Simulation summary

* Zr6CuBi2 [P-62m]: DFT-r2SCAN vibrational entropy (50 K) 35.1 J/(mol K), vibrational entropy (100 K) 118.8 J/(mol K), vibrational entropy (200 K) 247.5 J/(mol K), vibrational entropy (298 K) 331.2 J/(mol K), vibrational entropy (600 K) 485.1 J/(mol K), vibrational entropy (1000 K) 598.5 J/(mol K)
* Nb4NiSi [P4/mcc]: DFT-r2SCAN vibrational entropy (50 K) 9.6 J/(mol K), vibrational entropy (100 K) 45.6 J/(mol K), vibrational entropy (200 K) 117.0 J/(mol K), vibrational entropy (298 K) 168.6 J/(mol K), vibrational entropy (600 K) 268.2 J/(mol K), vibrational entropy (1000 K) 343.8 J/(mol K)
* BaB$_2$S$_4$ [Cc, no. 9]: r²SCAN+rVV10, harmonic, at constant volume harmonic heat capacity at 298 K by r2SCAN 133.7 J/(mol K)
* Sc-Ga-Al compound Sc$_5$Ga$_3$Al [P6$_3$/mcm, no. 193]: DFT-r2SCAN energy above hull 57 meV/atom, cohesive energy 4.15 eV/atom, states at Fermi level 0.59 per eV per atom, unenhanced Sommerfeld coefficient 12.51 mJ/(mol K²), density 4.32 g/cm³